DFT results

Within r2SCAN meta-GGA, V₂IrCo in R-3m, #166 (remark: not the ground state) is found to have a computed electronic band gap of 0.00 eV.
sodium tetrachloromercurate(II) in Cmmm, #65 was studied in DFT-LDA, where its E_f equals -1.49 eV/atom.
Within r2SCAN meta-GGA, γ-caesium lead iodide in Pnma, #62 (-1.6% uniaxial deformation along [100]) (remark: without LO-TO splitting) is found to have a highest Γ-point phonon frequency of 116 cm⁻¹.
Within r²SCAN with HSE06 band edges, Hf at the Y position (Hf_{Y}) in cubic yttrium(III) oxide (position 24d, fractional coordinates 0.28, 0, 0.25, growth limit with the lowest E_form for this defect) is found to have a formation energy in the +1 charge state with the Fermi level at the valence band maximum of -4.47 eV.
An ultrathin sheet of CoTeS in P3m1, #156 (1L) was studied in r2SCAN meta-GGA, where its near-Fermi-level density of states (DOS, window half-width ≈ 0.2 eV) equals 0.389 states/eV per atom.
Within r2SCAN meta-GGA, ZrTiGa in P6₃/mmc, #194 is found to have a magnitude of the Ti quadrupole coupling constant of 28.6 MHz, a highest ν_NQR(Ti) of 6.12 MHz, a zz component of the Ga electric-field-gradient tensor in its principal axis system of 3.93 ×10²¹ V/m², an asymmetry parameter η of the Ga EFG tensor of 0.00, a magnitude of the Ga quadrupole coupling constant of 16.3 MHz and a highest ν_NQR(Ga) of 8.13 MHz.
Within r2SCAN meta-GGA, CePtAl₅ in P4/mmm, #123 is found to have a net spin moment of 0.00 μB per atom.
Zn2CoBr6 in Ibam was studied in HSE06 hybrid DFT, where its computed minimum direct band gap equals 4.24 eV.
Within r2SCAN meta-GGA, CaSbF₅ in C2/c, #15 is found to have a mean atomic volume of 17.8 Å³ per atom.
SrRh₆SiBi₃ in P-6m2, #187 was studied in r2SCAN meta-GGA, where its spectral reflectance R(λ) at 450 nm equals 55 %, its spectral reflectance R(λ) at 550 nm equals 54 %, its spectral reflectance R(λ) at 633 nm equals 54 % and its spectral reflectance R(λ) at 650 nm equals 54 %.
Zr₂TiSi₂ in P4/mbm, #127 was studied in r2SCAN meta-GGA, where its average spin moment m_s per Ti site including the moments it induces equals 1.28 Bohr magnetons.
Tl₂PbMnBr₆ in R-3, #148 was studied in r²SCAN+U+rVV10, where its in-plane (ab) hole effective mass equals 1.5 m_0 and its m_h* along c equals 2.6 m_0.
Within HSE06 hybrid DFT, Be on Ga's site next to N on O's site in β-Ga2O3 in C2/m is found to have a complex binding energy for Fermi energy at mid-gap (> 0 is attractive) of -0.10 eV, a complex binding energy for Fermi energy at the conduction band edge (> 0 is attractive) of -0.95 eV and a complex binding energy for neutral pair from neutral constituents (> 0 is attractive) of 0.70 eV.
Within r2SCAN meta-GGA, Ti2Pt2GeSi in Pm is found to have an elastic constant C11 of 299 GPa, an elastic constant C12 of 111 GPa, an elastic constant C13 of 110 GPa, an elastic constant C22 of 283 GPa, an elastic constant C23 of 126 GPa and an elastic constant C33 of 283 GPa.
Sc on Si's site in pyrochlore Sc2Si2O7 in Fd-3m was studied in HSE06 hybrid DFT (remark: further charges may be stable), where its (0/-) acceptor level above the valence band equals 0.75 eV and its (0/-) acceptor level below the conduction band equals 4.92 eV.
Ni₅Si₂ in Cccm, #66 was studied in r2SCAN meta-GGA, where its partial DOS of Ni 3d states at E_F per eV and Ni atom equals 0.53 and its partial DOS of Si 3p states at E_F per eV and Si atom equals 0.23.